Calculated properties

formula & space group & method & result \\
\hline
VSe5 & P-1 & r²SCAN+rVV10 & cell volume 286.8 Å³; number of formula units Z 2 \\
Y4Pd3Ag & Pmm2 & r2SCAN meta-GGA & cell volume (Z = 1) 183.0 Å³ \\
Al$_{3}$PAs$_{2}$ & #186 & r²SCAN+D3(BJ) & cell volume 261.5 Å³; number of atoms in the cell 12 \\
Ag$_{3}$HfBr$_{2}$F$_{6}$ & #12 & r2SCAN meta-GGA & cell volume (24 atoms) 439.7 Å³; volume per atom 18.32 Å³ \\